{"compound": "Fe2(O2)F5", "space_group": "#74", "method": "r²SCAN+U", "nearest-neighbour spacing d(O–O) [Å]": 1.23, "first-neighbor distance r(Fe–F) [Å]": 1.93}
{"compound": "AgInTeSe", "space_group": "I212121", "method": "r²SCAN + SOC", "remark": "The undoped crystal's own electrons and holes change the coefficient by 10 μV/K or more up to 10¹⁸ per cm³ at 600 K and up to 10¹⁹ at 900 K, and the second set's often at heavier doping and lower temperature too. Those values, of which some even have their sign reversed, hang on the gap, and on giving electrons and holes the same relaxation time. r2SCAN usually makes a gap too narrow. HSE06 gives these bands a gap of 0.81 eV", "Seebeck tensor component S_cc at 300 K without doping [μV K⁻¹]": -510, "Seebeck tensor component S_cc at 600 K without doping [μV K⁻¹]": -259, "Seebeck tensor component S_cc at 900 K without doping [μV K⁻¹]": -178}
{"compound": "HfNi2Si2", "space_group": "#139", "method": "HSEsol", "theoretical bandgap energy [eV]": 0.0}
{"compound": "TiVN", "space_group": "#156", "system": "(11-20) surface, 7.2 Å thick layer", "method": "PBEsol+DMFT", "largest persistent d-electron local moment in the paramagnet [Bohr magnetons]": 1.016, "largest instantaneous d-shell moment m_inst [Bohr magnetons]": 2.106, "mass enhancement m*/m": 1.758}
{"compound": "ordered Be2Si0.5Ge0.5", "space_group": "#166", "method": "HLE17", "N(E) within ~0.2 eV of E_F [states/eV per atom]": 0.092}
{"compound": "Sr3NiRh2O9", "space_group": "#164", "method": "r²SCAN+U", "first-neighbor distance r(Rh–O) [Å]": 1.91, "first-neighbor distance r(Ni–O) [Å]": 2.01, "first-neighbor distance r(Sr–O) [Å]": 2.74}
{"compound": "Ba2LaGaTe5", "space_group": "Cmc21", "method": "r²SCAN+rVV10 shifted to the HSE06 gap", "theoretical absorption onset energy minus bandgap [eV]": 0.16, "photon energy at which the direct absorption coefficient reaches 10 μm⁻¹ [eV]": 2.76, "direct-transition absorption coefficient α(589 nm) [per μm]": 4.5, "ideal solar cell efficiency η (thickness L = 0.5 μm, direct absorption) [%]": 26.8}
{"compound": "La3MgO", "space_group": "#44", "method": "r²SCAN+rVV10", "theoretical bandgap energy [eV]": 0.0}
{"compound": "Hf3NiPt2InSnSb", "space_group": "#44", "method": "DFT (PBEsol)", "E_f [eV per atom]": -0.8}
{"compound": "Ni2PTe2", "space_group": "#194", "method": "r²SCAN+rVV10", "R(450 nm) [%]": 51, "R(550 nm) [%]": 54, "R(633 nm) [%]": 58, "R(650 nm) [%]": 57}
{"compound": "F-43m CuBr(110) on Fd-3m Ge(110)", "method": "HSE06 hybrid DFT", "remark": "not checked against measurements", "valence band lineup (film measured from the substrate) [eV]": -0.97, "conduction band lineup (film measured from the substrate) [eV]": 0.50, "experimental value": "the interface of Ge with CuBr: valence band offset = 0.7 eV (in size, photoemission), conduction band offset = 1.6 eV (CuBr's edge is the higher, photoemission)"}
{"compound": "C16H15ClN2O2S", "space_group": "P-1", "method": "r²SCAN+rVV10", "E_f [eV per atom]": -0.2}